First-principles data

| Compound | Symmetry | Functional | Remark | ω_max(Γ) [cm^-1] |
|---|---|---|---|---|
| Mn2 Mo1 P12 | C2/c, #15 | r2SCAN | without LO-TO splitting | 530 |